We ran r2SCAN on ScFe4Ge6 [Fmm2, No. 42] and found that its ρ × λ (worst axis) is 371 ×10⁻¹⁶ Ω m².
We ran r2SCAN on ScCoIr [Imma, No. 74] and found that its ρ × λ (worst axis) is 15.4 ×10⁻¹⁶ Ω m² and its transport spin polarization Pt is 24 %.
When Pd5In [Cmmm] is calculated with r2SCAN, the ρ × λ (worst axis) is 12.7 ×10⁻¹⁶ Ω m².
When Ti3Ni2Pt2As4 [Pm] is calculated with r2SCAN, the ρ × λ (worst axis) is 138 ×10⁻¹⁶ Ω m².
We ran r2SCAN on Hf6CoZn2 [P-62m, No. 189] and found that its ρ × λ (worst axis) is 22.0 ×10⁻¹⁶ Ω m² and its transport spin polarization Pt is 12 %.
We ran r2SCAN on HgIn2F2 [I4/mmm] and found that its ρ × λ (worst axis) is 114 ×10⁻¹⁶ Ω m².
When Ba6RhPt2Au [R3, No. 146] is calculated with r2SCAN, the ρ × λ (worst axis) is 49.8 ×10⁻¹⁶ Ω m² and the transport spin polarization Pt is -18 %.
We ran r2SCAN on CrNiGe [P-62m] and found that its ρ × λ (worst axis) is 48.6 ×10⁻¹⁶ Ω m².
When LaCuZn [Pmma, No. 51] is calculated with r2SCAN, the ρ × λ (worst axis) is 16.3 ×10⁻¹⁶ Ω m².
When BaCu2Si2 [Cmcm, No. 63] is calculated with r2SCAN, the ρ × λ (worst axis) is 28.6 ×10⁻¹⁶ Ω m².
We ran r2SCAN on La2NiPd3Sb4 [P-4m2, No. 115] and found that its ρ × λ (worst axis) is 36.9 ×10⁻¹⁶ Ω m².
We ran r2SCAN on Ta2Nb3W [Cmmm] and found that its ρ × λ (worst axis) is 6.41 ×10⁻¹⁶ Ω m².